Calculated properties

formula  space group  theory  unit-cell volume (Z = 1) [Å³]  volume per atom [Å³]
SnZr4C2Sb  No. 187  MACE-MPA-0 (machine-learned potential)  142.8  17.85